We ran PET-OMat, harmonic, at constant volume, on a structure that the potential relaxed and DFT didn't on LiMgFeF6 (space group Cmmm) and found that its MLIP harmonic C_V(298 K) is 187.2 J/(mol K). When OsIrSnAs3 (space group Pm) (element: Sn) is calculated with a learned potential, harmonic, at constant volume, on a structure that the potential relaxed and DFT didn't, the MLIP harmonic C_V(298 K) is 139.8 J/(mol K). We ran a learned potential, harmonic, at constant volume, on a structure that the potential relaxed and DFT didn't on Pd4Be3Al (space group P4/mmm) (element: Be) and found that its MLIP harmonic C_V(298 K) is 173.6 J/(mol K). We ran a learned potential, harmonic, at constant volume, on a structure that the potential relaxed and DFT didn't on CuMg2SbS4 (space group R3m) and found that its MLIP harmonic C_V(298 K) is 184.0 J/(mol K). We ran a learned potential, harmonic, at constant volume, on a structure that the potential relaxed and DFT didn't on Pr4Sc3Rh5O18 (space group P21/c) and found that its MLIP harmonic C_V(298 K) is 573 J/(mol K). When MoGeSi (space group P4/nmm) (element: Ge) is calculated with a learned potential, harmonic, at constant volume, on a structure that the potential relaxed and DFT didn't, the MLIP harmonic C_V(298 K) is 64.8 J/(mol K). When CaSi5P5F2 (space group R3m) is calculated with a learned potential, harmonic, at constant volume, on a structure that the potential relaxed and DFT didn't, the MLIP harmonic C_V(298 K) is 263 J/(mol K). When Bi2TeO6 (space group P2_1/c) is calculated with a learned potential, harmonic, at constant volume, on a structure that the potential relaxed and DFT didn't, the MLIP harmonic C_V(298 K) is 175.5 J/(mol K). When titanium nitride fluoride (TiNF) (space group Pmmn) is calculated with a learned potential, harmonic, at constant volume, on a structure that the potential relaxed and DFT didn't, the MLIP harmonic C_V(298 K) is 55.8 J/(mol K). We ran a learned potential, harmonic, at constant volume, on a structure that the potential relaxed and DFT didn't on Re2Sb4O13 (space group P2_1/c) and found that its MLIP harmonic C_V(298 K) is 365 J/(mol K). We ran PET-MAD, harmonic, at constant volume, on a structure that the potential relaxed and DFT didn't on K2MgSiS4 (space group I-42m) and found that its MLIP harmonic C_V(298 K) is 176.8 J/(mol K). When Rb2ZrAs2 (space group Ibam) is calculated with a learned potential, harmonic, at constant volume, on a structure that the potential relaxed and DFT didn't, the MLIP harmonic C_V(298 K) is 120.5 J/(mol K). When Rb2Pt3Se4 (space group Fmmm) (element: Rb) is calculated with a learned potential, harmonic, at constant volume, on a structure that the potential relaxed and DFT didn't, the MLIP harmonic C_V(298 K) is 215.1 J/(mol K). When cadmium iodate (Cd(IO3)2) (space group P2_1) is calculated with a learned potential, harmonic, at constant volume, on a structure that the potential relaxed and DFT didn't, the MLIP harmonic C_V(298 K) is 173.7 J/(mol K). When PbLuInS4 (space group Pnma) (element: Pb) is calculated with a learned potential, harmonic, at constant volume, on a structure that the potential relaxed and DFT didn't, the MLIP harmonic C_V(298 K) is 163.1 J/(mol K). When La2Cu (space group C2/m) is calculated with a learned potential, harmonic, at constant volume, on a structure that the potential relaxed and DFT didn't, the MLIP harmonic C_V(298 K) is 73.5 J/(mol K). We ran PET-MAD, harmonic, at constant volume, on a structure that the potential relaxed and DFT didn't on NaBa2O (space group I4/mcm) and found that its MLIP harmonic C_V(298 K) is 94.8 J/(mol K). When Ta3NTe3 (space group P63/m) (element: Te) is calculated with a learned potential, harmonic, at constant volume, on a structure that the potential relaxed and DFT didn't, the MLIP harmonic C_V(298 K) is 163.8 J/(mol K). When AgNiPt2O6 (space group Immm) is calculated with PET-OMat, harmonic, at constant volume, on a structure that the potential relaxed and DFT didn't, the MLIP harmonic C_V(298 K) is 191 J/(mol K). We ran a learned potential, harmonic, at constant volume, on a structure that the potential relaxed and DFT didn't on NBrO2F4 (space group C2/m) and found that its MLIP harmonic C_V(298 K) is 156.0 J/(mol K). When ScZr2Ga2 (space group P4/mbm) is calculated with a learned potential, harmonic, at constant volume, on a structure that the potential relaxed and DFT didn't, the MLIP harmonic C_V(298 K) is 118.0 J/(mol K). We ran a learned potential, harmonic, at constant volume, on a structure that the potential relaxed and DFT didn't on TiPO3F3 (space group P-1) and found that its MLIP harmonic C_V(298 K) is 136.8 J/(mol K). We ran a learned potential, harmonic, at constant volume, on a structure that the potential relaxed and DFT didn't on cesium cadmium bromide (CsCdBr3) (space group Pnma) and found that its MLIP harmonic C_V(298 K) is 122.5 J/(mol K). We ran a learned potential, harmonic, at constant volume, on a structure that the potential relaxed and DFT didn't on Li2LuGa (space group Fm-3m) (element: Lu) and found that its MLIP harmonic C_V(298 K) is 86.4 J/(mol K). We ran a learned potential, harmonic, at constant volume, on a structure that the potential relaxed and DFT didn't on Li7Ba2Au (space group R3m) (element: Ba) and found that its MLIP harmonic C_V(298 K) is 230 J/(mol K). When BaAuHS (space group R3m) (element: Ba) is calculated with a learned potential, harmonic, at constant volume, on a structure that the potential relaxed and DFT didn't, the MLIP harmonic C_V(298 K) is 78.4 J/(mol K). We ran a learned potential, harmonic, at constant volume, on a structure that the potential relaxed and DFT didn't on LaRu2Ge2 (space group I4/mmm) (element: Ge) and found that its MLIP harmonic C_V(298 K) is 116.5 J/(mol K). When K2TlCl3 (space group C2/m) is calculated with a learned potential, harmonic, at constant volume, on a structure that the potential relaxed and DFT didn't, the MLIP harmonic C_V(298 K) is 145.8 J/(mol K). When ordered Sr0.5Ca0.5NiP (space group P6_3/mmc) is calculated with a learned potential, harmonic, at constant volume, on a structure that the potential relaxed and DFT didn't, the MLIP harmonic C_V(298 K) is 69.0 J/(mol K). When Ca2Ni3F12 (space group R-3) is calculated with PET-OMat, harmonic, at constant volume, on a structure that the potential relaxed and DFT didn't, the MLIP harmonic C_V(298 K) is 357 J/(mol K). When InAlSnCl6 (space group Pna2_1) is calculated with a learned potential, harmonic, at constant volume, on a structure that the potential relaxed and DFT didn't, the MLIP harmonic C_V(298 K) is 208.8 J/(mol K). We ran a learned potential, harmonic, at constant volume, on a structure that the potential relaxed and DFT didn't on rhenium(V) oxide (Re2O5) (space group Cmmm) and found that its MLIP harmonic C_V(298 K) is 123.9 J/(mol K).